Fe4Li8O11 (No. 1) by r²SCAN+U -> volume per atom 9.2 Å3/atom
B2 MnPd (Pm-3m), +5.4% shear strain between [110] and [001] by r2SCAN (remark: not the ground state) -> lowest zone-center optical phonon frequency (negative if imaginary) 182.7 cm-1
L12 Ni3Mn by r2SCAN -> net magnetic moment μ 1.39 μB/atom; vs measured: saturation moment per atom = 1.1 μB (Cu3Au type, 0 K, ordered)
C4H14Cl4N2Pd (No. 14) by HSE06 -> calculated minimum direct band gap 2.93 eV, calculated electronic band gap Eg with SOC included 2.86 eV
amorphous HfSiO4, C on Si's site, mean over sites by HSE06 (remark: this method missed its lab check; a learned potential made the glass; only 1 of 6 sites gave a value) -> ε_vert(+1→0) − E_VBM 3.36 eV, vertical transition level (+1 → 0), depth below the conduction band minimum 2.52 eV, ε_vert(-1→-2) − E_VBM 5.70 eV, vertical transition level (-1 → -2), depth below the conduction band minimum 0.23 eV
La3As2S (No. 71) by r²SCAN+rVV10 -> main component Vzz of the EFG tensor at As -0.57 ×10²¹ V/m², (Vxx − Vyy)/Vzz at the As site 0.66, As NQCC (absolute value) 4.27 MHz, max. NQR freq. (As) 2.28 MHz, main component Vzz of the EFG tensor at S 0.42 ×10²¹ V/m², (Vxx − Vyy)/Vzz at the S site 0.97
C16H12N2O8 (No. 2), H monovacancy, 2i site at (0.24, 0.62, 0.99), in equilibrium with the host's decomposition products by r²SCAN+rVV10 with HSE06 band edges -> defect formation energy at mid-gap 0.98 eV
AlZnAsO (No. 29) by PBEsol -> me* 0.11 mₑ
Zn2LaCa2Ge2 (No. 166) by r²SCAN+rVV10 -> unscreened free-electron (Drude) plasma energy 2.40 eV, unscreened plasma energy (minimum over polarisation directions) 1.86 eV, ħω of the lowest plasmon 12.44 eV, solar energy absorption of an opaque layer 53 %, daylight transmittance of a 10 nm film 31 %, width of the hyperbolic frequency range 0.00 eV
Zr6PtSe2 (P-62m) by r2SCAN -> D(EF) 0.41 per eV per atom
CaYCu2 (Amm2) by r2SCAN -> unscreened free-electron (Drude) plasma energy 3.82 eV, unscreened plasma energy (minimum over polarisation directions) 3.07 eV, ħω of the lowest plasmon 11.50 eV, −ε′/ε″ (633 nm) 1.2, solar energy absorption of an opaque layer 32 %, daylight transmittance of a 10 nm film 44 %
GaAuV (No. 189), same cell size and shape as VIrGa by HSE06 -> calculated energy band gap 0.00 eV